DFT results

| Crystal | Space group | Case | Functional | Remark | Result |
|---|---|---|---|---|---|
| ZnCu<sub>2</sub>Pt<sub>2</sub> | R-3m, rhombohedral | - | r2SCAN+rVV10 | - | mean atomic volume 13 Å³/atom |
| Mn<sub>5</sub>FeP<sub>6</sub>O<sub>24</sub> | P1, triclinic | - | r2SCAN+U | - | magnetization M 0.0 Bohr magnetons per atom |
| HfPtNiZn | F-43m | - | r²SCAN | - | lowest optical phonon frequency at Γ (imaginary shown as negative) 108.5 1/cm |
| NASICON-type NaSn<sub>2</sub>P<sub>3</sub>O<sub>12</sub> | R-3c, rhombohedral | tin antisite on the sodium site (SnNa) | r2SCAN with HSE06 band edges | further charges may be stable | unpaired electron count at charge +3 0.00; unpaired electron count at charge +2 1; unpaired electron count at charge +1 0.00 |
| cubic perovskite SrSiO<sub>3</sub> | - | - | optPBE-vdW | - | lowest optical phonon frequency at Γ (imaginary shown as negative) 242.2 1/cm |
| BaKSb | F-43m, cubic | - | PBEsol+D3(BJ) | - | lowest optical phonon frequency at Γ (imaginary shown as negative) 102.1 1/cm |
| Bi<sub>3</sub>PbRh<sub>4</sub> | P-6m2, hexagonal | - | GGA-PBEsol | - | bulk modulus 133 GPa |
| SnBa<sub>3</sub>P<sub>3</sub> | P2<sub>1</sub>/c, monoclinic | germanium atom occupying a phosphorus lattice site (GeP), Wyckoff 4e, fractional coordinates (0.34, 0.03, 0.08), defect formation energy minimized over allowed chemical potentials | r2SCAN+rVV10 with HSE06 band edges | further charges may be stable | defect formation energy E^f for a mid-gap Fermi level 0.91 eV |